With r2SCAN with HSE06 band edges, we obtain for Ac vacancy in AcSF (P4/nmm) (in the growth that favours it most) (remark: further charges may be stable) a formation energy with Fermi level at valence band top (charge +1) of 1.55 eV, a formation energy with Fermi level at valence band top (charge 0) of 3.38 eV, a formation energy with Fermi level at valence band top (charge -1) of 4.18 eV, a formation energy with Fermi level at valence band top (charge -2) of 5.57 eV and a formation energy with Fermi level at valence band top (charge -3) of 7.00 eV.
With HSE06, we obtain for the (010) surface of orthorhombic TlI3 (Pnma) (15.5 Å film) a calculated band gap of 2.49 eV.
With r2SCAN + SOC, we obtain for tetragonal NiRh4Pd (P4/mmm) an orbital moments (spins along c, Ni) of 0.074 μB and an orbital moments (spins along [110], Ni) of 0.056 μB.
Calculations on triclinic Li4TeS3 (P1) with PBEsol yield a formation energy of -0.88 eV per atom.
With r²SCAN, we obtain for rhombohedral GaRhF6 (R-3) a Debye mean of the sound speeds of 3.01 km/s, a highest sound speed in any direction of 6.02 km/s, a lowest sound speed in any direction of 2.13 km/s, an acoustic impedance of a polycrystal of 23.9 MRayl and a least lattice thermal conductivity at 300 K by Cahill's model of 1.02 W/(m K).
With MACE-MPA-0 (machine-learned potential), we obtain for La2Pd2O3N (Fmmm) a volume of 14.4 Å³ per atom.
Calculations on Mg2NbIn (P4/mmm) with r²SCAN yield a density of 5.432 g/cm³, a mean distance to the nearest neighbour of 2.994 Å, a lattice constant a of 4.234 Å, a lattice constant c of 4.372 Å and a mean distance from the Nb site to its 12 nearest neighbours of 3.026 Å.
With rVV10, we obtain for tetragonal Ni5GaSe2 (I4/mmm) an elastic constant C33 of 62.61 GPa, an elastic constant C44 of 19.15 GPa and a Poisson's ratio (Hill average) of 0.271.